1. AsBr3Mg6P2 (space group R32): PBEsol volume of the conventional unit cell (hexagonal axes) 889.3 Å³, number of atoms in the cell 36
2. BaBiF4Sr2 (space group P4/mmm): r2SCAN volume of the conventional unit cell 179.5 Å³, number of atoms in the cell 8, volume per atom 22.44 Å³
3. Al3Ni2Pt (space group Fmm2): EAM (force field) volume of the conventional unit cell 347.5 Å³, number of atoms in the cell 24
4. AgCa2Ni4Sn3 (space group P-4m2): PET-OMat-S (machine-learned potential) volume of the conventional unit cell (10 atoms) 197.9 Å³
5. IrPY (space group P-6m2): HSE06 volume of the conventional unit cell (3 atoms) 56.21 Å³
6. HfInNTi (space group P-3m1): mBEEF volume of the conventional unit cell (8 atoms) 122.4 Å³
7. AgLiMn2Sb2 (space group P4_222): r2SCAN volume of the conventional unit cell 272.0 Å³, number of formula units Z 2
8. BiPb4Tl3 (space group Pmna): r2SCAN+rVV10 volume of the conventional unit cell 482.7 Å³, number of formula units Z 2, volume per atom 30.17 Å³
9. 27R-CSi (space group R3m): CHGNet 0.3.0 (machine-learned potential) volume of the conventional unit cell (hexagonal axes) 566.8 Å³, number of formula units Z 27
10. BiSbTe3 (space group C2/m): PBE+D3(BJ) volume of the conventional unit cell (20 atoms) 652.5 Å³, volume per atom 32.62 Å³
11. AlCsS2 (space group C2/c): r2SCAN volume of the conventional unit cell (16 atoms) 501.0 Å³
12. Cu4Al3 (space group Immm): PBEsol volume of the conventional unit cell (Z = 2) 178.6 Å³
13. Na4ScTe8Y3 (space group R-3m): r2SCAN+rVV10 volume of the conventional unit cell (hexagonal axes, Z = 3) 1463 Å³
14. AsGe5La2PdPt (space group P4mm): r2SCAN volume of the conventional unit cell (Z = 1) 204.3 Å³
15. PS2Sc3 (space group C2/m): PBEsol volume of the conventional unit cell (Z = 2) 209.1 Å³
16. BaMg2Bi2 (space group P-3m1): LDA volume of the conventional unit cell (Z = 1) 162.5 Å³
17. Ge2Se2Te2Ti (space group C2/m): rev-vdW-DF2 (remark: doubtful: the cell's symmetry or starting geometry may have kept it from a lower structure) volume of the conventional unit cell 384.1 Å³, number of atoms in the cell 14, volume per atom 27.44 Å³
18. Ce2Np3P6Pa (space group C2/m): r2SCAN volume of the conventional unit cell (Z = 2) 582.7 Å³, volume per atom 24.28 Å³
19. SeZr (space group P4/nmm): PET-OMat-S (machine-learned potential) volume of the conventional unit cell 83.83 Å³, number of formula units Z 2, volume per atom 20.96 Å³
20. S3SeTe2Zr3 (space group P31m): r2SCAN+D3(BJ) volume of the conventional unit cell 235.5 Å³, number of formula units Z 1
21. Hg4SeTe3 (space group Amm2): r2SCAN volume of the conventional unit cell (16 atoms) 543.9 Å³, volume per atom 33.99 Å³
22. BiPt5Y10 (space group I422): r2SCAN volume of the conventional unit cell 811.5 Å³, number of formula units Z 2
23. Al3FeMn2 (space group P4/mmm): r2SCAN volume of the conventional unit cell 79.56 Å³, number of atoms in the cell 6, volume per atom 13.26 Å³
24. O12Sn5Ti (space group P-42_1m): HSE06 volume of the conventional unit cell 422.3 Å³, number of formula units Z 2
25. La10CuAu (space group I4/mmm): HSE06 volume of the conventional unit cell (24 atoms) 827.4 Å³
26. Cd3Mg2Te5 (space group I-4m2): mBEEF volume of the conventional unit cell 694.4 Å³, number of formula units Z 2
27. NiPd2Te2 (space group C2): r2SCAN volume of the conventional unit cell 201.9 Å³, number of atoms in the cell 10, volume per atom 20.19 Å³
28. Mn3Ir7Si6 (space group R-3m): r2SCAN volume of the conventional unit cell (hexagonal axes) 718.1 Å³, number of atoms in the cell 48
29. Ga2LaMgRh2 (space group P-3m1): r2SCAN volume of the conventional unit cell 114.2 Å³, number of formula units Z 1
30. F4Ir (space group Fdd2): r2SCAN volume of the conventional unit cell 512.7 Å³, number of formula units Z 8
31. GeSSeSn (space group R3m): PET-OMAD-S (machine-learned potential) volume of the conventional unit cell (hexagonal axes) 273.8 Å³, number of atoms in the cell 12
32. F4K2Nb (space group I4/mmm): PBEsol volume of the conventional unit cell 238.9 Å³, number of atoms in the cell 14